Calculated properties

formula  symmetry  theory  result
CdInGaSiO6  R3  optB88-vdW  volume of the conventional unit cell (hexagonal axes, 30 atoms) 336.7 Å³; volume per atom 11.22 Å³
Fe₂HfGe  Fm-3m, #225  r²SCAN  volume of the conventional unit cell (Z = 4) 208.1 Å³
Ga₂H₂IBr₃  P3m1, #156  optB88-vdW  volume of the conventional unit cell (Z = 1) 169.8 Å³; volume per atom 21.23 Å³
HfIn2Al  I-4m2  HSE  volume of the conventional unit cell 164.3 Å³; number of atoms in the cell 8; volume per atom 20.54 Å³
ZnAgCsTe₂  I-4m2, #119  GGA-PBEsol  volume of the conventional unit cell 304.5 Å³; number of formula units Z 2; volume per atom 30.45 Å³
hexagonal diiron phosphide  -  r2SCAN, at 300 K with vibrations  volume of the conventional unit cell 99.90 Å³; number of formula units Z 3; volume per atom 11.10 Å³
AlZnPt₂  P4/mmm, #123  GGA-PBEsol  volume of the conventional unit cell (4 atoms) 56.33 Å³
RuZr₄  R-3m, #166  SCAN  volume of the conventional unit cell (hexagonal axes, 15 atoms) 304.8 Å³; volume per atom 20.32 Å³
MgLa₂SiO₆  R-3, #148  r²SCAN  volume of the conventional unit cell (hexagonal axes, 30 atoms) 331.8 Å³
ordered BiGa₀.₅In₀.₅S₃  P-6m2, #187  MACE-MPA-0 (machine-learned potential)  volume of the conventional unit cell (10 atoms) 252.4 Å³; volume per atom 25.24 Å³
molybdenum mononitride  Cmce, #64  r²SCAN  volume of the conventional unit cell (32 atoms) 322.6 Å³
Nb₃Ta₂CN₄  I4/mmm, #139  PET-MAD-S 1.6 (machine-learned potential)  volume of the conventional unit cell (Z = 2) 218.1 Å³; volume per atom 10.91 Å³